DFT results

Task: estimate the PBEsol result for Mg3Se2Te (P-3m1, trigonal).
Answer: volume of the conventional unit cell (6 atoms) 132.1 Å³

Task: estimate the r²SCAN+rVV10 result for Cs2CuTaSe4 (P2/c, monoclinic).
Answer: volume of the conventional unit cell (Z = 2) 513.9 Å³

Task: estimate the PBE result for Ag2NiSn (Pmmn).
Answer: volume of the conventional unit cell (Z = 2) 136.8 Å³

Task: estimate the optPBE-vdW result for Ti3Hf3C4 (P3m1, trigonal).
Answer: volume of the conventional unit cell 140.6 Å³ and number of formula units Z 1

Task: estimate the PBEsol result for B3 AlAs.
Answer: volume of the conventional unit cell (Z = 4) 183.7 Å³

Q: What does SevenNet-0 (machine-learned potential) give for GeSiC2 (R3m, rhombohedral)?
A: The volume of the conventional unit cell (hexagonal axes) is 136.5 Å³ and the number of formula units Z is 3.

Q: What does r2SCAN give for beta-Y2Si2O7 (C2/m)?
A: The volume of the conventional unit cell (Z = 2) is 286.9 Å³.

Task: estimate the PBEsol result for SC16 GaAs.
Answer: volume of the conventional unit cell 332.8 Å³ and number of formula units Z 8